Simulation summary

## CsNaSn (P-3m1)
r2SCAN+rVV10 results
volume of the unit cell (Z = 2): 317.5 Å³

## InAl2P2N (P3m1)
r2SCAN+D3(BJ)-ATM results
unit cell volume: 110.5 Å³
number of atoms in the cell: 6
volume per atom: 18.42 Å³